DFT-r2SCAN gives Mo4Nb5Ti2 (C2/m) a bandwidth of hyperbolic dispersion of 0.00 eV and an average interband contribution to Im(ε) in the 800–2500 nm range of 51.

r²SCAN+rVV10 predicts that Bi2Mg (C2/m) has a bandwidth of hyperbolic dispersion of 0.00 eV and an average interband contribution to Im(ε) in the 800–2500 nm range of 40.

DFT-r2SCAN predicts that AlRh2 (Cmcm) has a bandwidth of hyperbolic dispersion of 0.00 eV and an average interband contribution to Im(ε) in the 800–2500 nm range of 54.

DFT-r2SCAN gives AgCuPtMg3Y3 (P-6) a bandwidth of hyperbolic dispersion of 0.00 eV and an average interband contribution to Im(ε) in the 800–2500 nm range of 39.

DFT-r2SCAN predicts that MgGa2Bi (P4/mmm) has a bandwidth of hyperbolic dispersion of 0.00 eV and an average interband contribution to Im(ε) in the 800–2500 nm range of 53.

DFT-r2SCAN predicts that Al2Rh2Ca (P4/nmm) has a bandwidth of hyperbolic dispersion of 0.00 eV and an average interband contribution to Im(ε) in the 800–2500 nm range of 45.

DFT-r2SCAN gives Tl2YBa (P4/mmm) a bandwidth of hyperbolic dispersion of 0.00 eV and an average interband contribution to Im(ε) in the 800–2500 nm range of 22.

DFT-r2SCAN gives Sc4ZrRu (P4/mmm) a bandwidth of hyperbolic dispersion of 0.00 eV and an average interband contribution to Im(ε) in the 800–2500 nm range of 40.

DFT-r2SCAN gives AlPdO2 (R-3m) a bandwidth of hyperbolic dispersion of 1.05 eV and an average interband contribution to Im(ε) in the 800–2500 nm range of 3.9.

DFT-r2SCAN gives GaPd2Sr2 (C2/c) a bandwidth of hyperbolic dispersion of 0.00 eV and an average interband contribution to Im(ε) in the 800–2500 nm range of 39.

DFT-r2SCAN predicts that AuMg2Ge (P4/mmm) has a bandwidth of hyperbolic dispersion of 0.00 eV and an average interband contribution to Im(ε) in the 800–2500 nm range of 32.

DFT-r2SCAN gives MgNiZn4 (Pmma) a bandwidth of hyperbolic dispersion of 0.00 eV and an average interband contribution to Im(ε) in the 800–2500 nm range of 49.

DFT-r2SCAN predicts that CuPtLa2Si4 (Amm2) has a bandwidth of hyperbolic dispersion of 0.00 eV and an average interband contribution to Im(ε) in the 800–2500 nm range of 38.

DFT-r2SCAN gives SnAl3Au4 (Pmm2) a bandwidth of hyperbolic dispersion of 0.00 eV and an average interband contribution to Im(ε) in the 800–2500 nm range of 51.

DFT-r2SCAN predicts that Mg2AuZn (P21/m) has a bandwidth of hyperbolic dispersion of 0.00 eV and an average interband contribution to Im(ε) in the 800–2500 nm range of 46.

DFT-r2SCAN predicts that Rh2TaTi3 (P4/mmm) has a bandwidth of hyperbolic dispersion of 0.00 eV and an average interband contribution to Im(ε) in the 800–2500 nm range of 49.